Computed values

TiZrBa2S6 (R-3m)
functional: HSE06 + spin-orbit coupling
undoped electrical conductivity over relaxation time along the a axis at 600 K: 0.0060 ×10¹⁸ per Ω m s
undoped electrical conductivity over relaxation time along the a axis at 900 K: 0.094 ×10¹⁸ per Ω m s
ratio of c-axis electrical conductivity to relaxation time at 600 K without doping: 0.0062 ×10¹⁸ per Ω m s
ratio of c-axis electrical conductivity to relaxation time at 900 K without doping: 0.10 ×10¹⁸ per Ω m s

Bi3GaSe2Te4 (Imm2)
functional: DFT (PBEsol)
formation energy from the elements: -0.10 eV per atom

VNb2CeO8 (Cmmm)
functional: r²SCAN+U
magnetization M: 0.25 μB per atom

Sr2SeI2 (C2/m)
functional: HSE06+D3
mean atomic volume: 39.5 Å^3/atom

Se (P21)
functional: rVV10
lowest ω_opt(Γ) (< 0 if imaginary): 49.88 1/cm

In2CuAgS4 (I-42m), Mg-for-Cu substitution (MgCu), in the growth regime where the defect forms most readily
functional: r²SCAN with HSE06 band edges
remark: further charges may be stable
formation energy (charge +1, Fermi level at VBM): -0.47 eV
formation energy (charge 0, Fermi level at VBM): 0.60 eV

C14H14MnN4O4 (Iba2)
functional: r²SCAN+rVV10
distance between the nearest manganese and oxygen atoms: 2.10 Å

layered perovskite Nb2LaRbO7 (Imma), (010) face, a half layer of Rb termination above O
functional: r2SCAN meta-GGA
outward displacement of the outermost Rb atoms relative to the slab centre: -0.69 Å

AlGa3NiY (Cmcm)
functional: r2SCAN meta-GGA
CIELAB lightness L*: 81
CIELAB a*: 1
b*: 0.00
CIE 1976 a,b chroma: 1

AlPt5Y (P4/mmm)
functional: r2SCAN meta-GGA
Re εr at 633 nm wavelength: 6.7
optical dielectric constant (imaginary part, 633 nm): 22

ScCu3Cs2F12 (C2/m)
functional: r2SCAN meta-GGA
magnetization M: 0.11 μB per atom

Al3Au4 (R-3m)
functional: r2SCAN meta-GGA
mass per unit volume: 11.98 g/cc
cohesive energy Ec: 3.80 eV per atom
DOS at EF: 0.287 per eV per atom